Calculated properties

We ran r2SCAN+rVV10 on amorphous Si-Ca-O-N (cation ratio Si:Ca = 77:23, N/(N+O) = 0.18) (remark: a learned potential made the glass; this method failed its lab check; its conductivities tend to be low) and found that its κ$_{AF}$ at 300 K is 0.876 W/(m·K) and its thermal diffusivity coefficient at 300 K is 0.460 mm²/s.
When amorphous C63Si16H14N7 at 2.438 g/cm³ is calculated with r2SCAN+rVV10 (remark: a learned potential made the glass; this method failed its lab check; its conductivities tend to be low), the κ$_{AF}$ at 300 K is 1.28 W/(m·K) and the thermal diffusivity coefficient at 300 K is 0.672 mm²/s.
We ran r2SCAN+rVV10 on amorphous Sb–Te–Se (5 at.% Sb, 8 at.% Te and 87 at.% Se) (remark: a learned potential made the glass; this method failed its lab check; its conductivities tend to be low) and found that its κ$_{AF}$ at 300 K is 0.133 W/(m·K) and its thermal diffusivity coefficient at 300 K is 0.105 mm²/s.
When amorphous Hf51Nb31Y18 oxide is calculated with r2SCAN+rVV10 (remark: a learned potential made the glass; this method failed its lab check; its conductivities tend to be low), the κ$_{AF}$ at 300 K is 0.839 W/(m·K) and the thermal diffusivity coefficient at 300 K is 0.343 mm²/s.
We ran r2SCAN+rVV10 on amorphous Ge–Te (49 at.% Ge and 51 at.% Te) (remark: a learned potential made the glass; this method failed its lab check; its conductivities tend to be low) and found that its κ$_{AF}$ at 300 K is 0.177 W/(m·K) and its thermal diffusivity coefficient at 300 K is 0.133 mm²/s.
When amorphous SiAlMgO$_x$ (Si:Al:Mg = 46:31:23) is calculated with r2SCAN+rVV10 (remark: a learned potential made the glass; this method failed its lab check; its conductivities tend to be low), the κ$_{AF}$ at 300 K is 1.06 W/(m·K) and the thermal diffusivity coefficient at 300 K is 0.505 mm²/s.
When amorphous Hf78La14Si8 oxide is calculated with r2SCAN+rVV10 (remark: a learned potential made the glass; this method failed its lab check; its conductivities tend to be low), the κ$_{AF}$ at 300 K is 0.769 W/(m·K) and the thermal diffusivity coefficient at 300 K is 0.320 mm²/s.
When amorphous GeSe (atomic ratio Ge:Se = 10:90) is calculated with r2SCAN+rVV10 (remark: a learned potential made the glass; this method failed its lab check; its conductivities tend to be low), the κ$_{AF}$ at 300 K is 0.130 W/(m·K) and the thermal diffusivity coefficient at 300 K is 0.102 mm²/s.
When amorphous Si-Mg-O-N (cation ratio Si:Mg = 56:44, N/(N+O) = 0.21) is calculated with r2SCAN+rVV10 (remark: a learned potential made the glass; this method failed its lab check; its conductivities tend to be low), the κ$_{AF}$ at 300 K is 1.14 W/(m·K) and the thermal diffusivity coefficient at 300 K is 0.512 mm²/s.
We ran r2SCAN+rVV10 on amorphous silicon germanium oxide (Si$_{0.85}$Ge$_{0.15}$O$_2$) (remark: a learned potential made the glass; the cells have voids; this method failed its lab check; its conductivities tend to be low) and found that its κ$_{AF}$ at 300 K is 0.851 W/(m·K) and its thermal diffusivity coefficient at 300 K is 0.508 mm²/s.
When amorphous hafnium silicon yttrium oxide (Si/(Hf+Si+Y) = 0.13, Y/(Hf+Si+Y) = 0.05) is calculated with r2SCAN+rVV10 (remark: a learned potential made the glass; this method failed its lab check; its conductivities tend to be low), the κ$_{AF}$ at 300 K is 0.771 W/(m·K) and the thermal diffusivity coefficient at 300 K is 0.315 mm²/s.
When amorphous Si-O-N (N/(N+O) = 0.9) is calculated with r2SCAN+rVV10 (remark: a learned potential made the glass; this method failed its lab check; its conductivities tend to be low), the κ$_{AF}$ at 300 K is 1.46 W/(m·K) and the thermal diffusivity coefficient at 300 K is 0.709 mm²/s.
When amorphous As–Te–Se–S (19 at.% As, 13 at.% Te, 37 at.% Se and 31 at.% S) is calculated with r2SCAN+rVV10 (remark: a learned potential made the glass; this method failed its lab check; its conductivities tend to be low), the κ$_{AF}$ at 300 K is 0.140 W/(m·K) and the thermal diffusivity coefficient at 300 K is 0.106 mm²/s.
When amorphous Ge50Sb11Se39 is calculated with r2SCAN+rVV10 (remark: a learned potential made the glass; this method failed its lab check; its conductivities tend to be low), the κ$_{AF}$ at 300 K is 0.204 W/(m·K) and the thermal diffusivity coefficient at 300 K is 0.137 mm²/s.
We ran r2SCAN+rVV10 on amorphous HfLaTaO$_x$ (Hf:La:Ta = 62:30:8) (remark: a learned potential made the glass; this method failed its lab check; its conductivities tend to be low) and found that its κ$_{AF}$ at 300 K is 0.764 W/(m·K) and its thermal diffusivity coefficient at 300 K is 0.325 mm²/s.
We ran r2SCAN+rVV10 on amorphous In-Zn-O (cation ratio In:Zn = 64:36) (remark: a learned potential made the glass; this method failed its lab check; its conductivities tend to be low) and found that its κ$_{AF}$ at 300 K is 0.824 W/(m·K) and its thermal diffusivity coefficient at 300 K is 0.319 mm²/s.